| formula | theory | triplet above the ground state [eV] |
|---|---|---|
| strained hexagonal BN (ε = (−1, −1)%) with C impurities at (0,-1), (0,0) and (1,0) on the boron sublattice and at (-1,-2), (0,-1) and (0,-2) on the nitrogen sublattice | ΔSCF with r2SCAN | 1.35 |